DFT results

1. tetragonal TaVMo$_{2}$ (P4/mmm, tetragonal): r2SCAN magnitude of e²qQ/h at the V site 0.725 MHz, max. NQR freq. (V) 0.155 MHz, electric field gradient V$_{zz}$ at Mo 0.54 ×10²¹ V/m², EFG asymmetry (Mo) 0.00, magnitude of e²qQ/h at the Mo site 0.289 MHz, max. NQR freq. (Mo) 0.087 MHz
2. 4H-SiC (P63mc), P on C's site next to interstitial O: HSE06 (remark: P_C–O_i(+1) is lower with its parts further apart) net spin magnetic moment m$_{s}$ at defect charge +1 0 μB
3. SrIn (Fdd2): r2SCAN average Bader volume per Sr atom 23.6 Å³, average Bader volume per In atom 45.3 Å³
4. NbRh$_{2}$Al, (110)-oriented film, about 8 Å thick, with Cd for the outermost Al: BEEF-vdW calculated energy band gap 0.00 eV